1. PbBiS2F (P4/nmm): r2SCAN shifted to the HSE06 gap + spin-orbit coupling theoretical onset above band gap 0.00 eV, onset of direct absorption at 10 per μm 1.41 eV, direct absorption at 589 nm 50 per μm, efficiency of an ideal solar cell 0.5 μm thick by direct absorption 26.8 %
2. C18H16Br2N4 (P21/c): r2SCAN+rVV10 shifted to the HSE06 gap theoretical onset above band gap 0.36 eV, onset of direct absorption at 10 per μm 2.94 eV, direct absorption at 589 nm 0.00 per μm
3. NaFeTiS3 (P21/m): r2SCAN shifted to the HSE06 gap theoretical onset above band gap 0.12 eV, onset of direct absorption at 10 per μm 1.70 eV, direct absorption at 589 nm 22 per μm, efficiency of an ideal solar cell 0.5 μm thick by direct absorption 27.5 %
4. MnTaVO6 (P-31c): r2SCAN+U shifted to the HSE06 gap theoretical onset above band gap 0.01 eV, onset of direct absorption at 10 per μm 2.18 eV, direct absorption at 589 nm 8.0 per μm, efficiency of an ideal solar cell 0.5 μm thick by direct absorption 20.9 %
5. CsMg2Hg2As3 (P-4m2): r2SCAN+rVV10 shifted to the HSE06 gap theoretical onset above band gap 0.04 eV, onset of direct absorption at 10 per μm 1.86 eV, direct absorption at 589 nm 22 per μm, efficiency of an ideal solar cell 0.5 μm thick by direct absorption 28.1 %
6. RbRuCl6 (Cccm): r2SCAN+rVV10 shifted to the HSE06 gap theoretical onset above band gap 0.19 eV, onset of direct absorption at 10 per μm 2.17 eV, direct absorption at 589 nm 3.5 per μm, efficiency of an ideal solar cell 0.5 μm thick by direct absorption 20.6 %
7. Rb4HgF7 (C2/m): r2SCAN shifted to the HSE06 gap theoretical onset above band gap 0.07 eV, onset of direct absorption at 10 per μm 1.92 eV, efficiency of an ideal solar cell 0.5 μm thick by direct absorption 14.1 %
8. CsReCl4 (Ama2): r2SCAN+rVV10 shifted to the HSE06 gap theoretical onset above band gap 0.02 eV, onset of direct absorption at 10 per μm 1.84 eV, direct absorption at 589 nm 0.00 per μm, efficiency of an ideal solar cell 0.5 μm thick by direct absorption 12.4 %
9. CuInGa4Se8 (P-42m): r2SCAN+rVV10 shifted to the HSE06 gap theoretical onset above band gap 0.14 eV, onset of direct absorption at 10 per μm 2.62 eV, direct absorption at 589 nm 4.5 per μm, efficiency of an ideal solar cell 0.5 μm thick by direct absorption 27.1 %
10. ordered Cd0.6Zn0.4Te0.2Se0.8 (Imm2): r2SCAN+rVV10 shifted to the HSE06 gap theoretical onset above band gap 0.45 eV, onset of direct absorption at 10 per μm 3.03 eV, direct absorption at 589 nm 3.8 per μm, efficiency of an ideal solar cell 0.5 μm thick by direct absorption 24.5 %
11. RbSrZnF6 (Imma): r2SCAN shifted to the HSE06 gap theoretical onset above band gap 0.07 eV, onset of direct absorption at 10 per μm 2.37 eV, direct absorption at 589 nm 4.4 per μm, efficiency of an ideal solar cell 0.5 μm thick by direct absorption 22.1 %
12. Cu2Pd3O8 (C2/m): r2SCAN shifted to the HSE06 gap theoretical onset above band gap 0.25 eV, onset of direct absorption at 10 per μm 2.39 eV, direct absorption at 589 nm 0.00 per μm, efficiency of an ideal solar cell 0.5 μm thick by direct absorption 13.3 %
13. AuIrS2 (C2/c): r2SCAN shifted to the HSE06 gap theoretical onset above band gap 0.17 eV, onset of direct absorption at 10 per μm 2.10 eV, direct absorption at 589 nm 10 per μm, efficiency of an ideal solar cell 0.5 μm thick by direct absorption 26.2 %
14. MgScCrS4 (Imma): r2SCAN shifted to the HSE06 gap theoretical onset above band gap 0.26 eV, onset of direct absorption at 10 per μm 2.93 eV, direct absorption at 589 nm 0.00 per μm, efficiency of an ideal solar cell 0.5 μm thick by direct absorption 7.2 %
15. Rb2Pb3O6 (C2/m): r2SCAN shifted to the HSE06 gap theoretical onset above band gap 0.28 eV, onset of direct absorption at 10 per μm 2.26 eV, direct absorption at 589 nm 0.00 per μm, efficiency of an ideal solar cell 0.5 μm thick by direct absorption 11.7 %
16. Zn2Sn2SbP3 (C2): r2SCAN+rVV10 shifted to the HSE06 gap theoretical onset above band gap 0.14 eV, onset of direct absorption at 10 per μm 2.14 eV, direct absorption at 589 nm 8.8 per μm, efficiency of an ideal solar cell 0.5 μm thick by direct absorption 28.1 %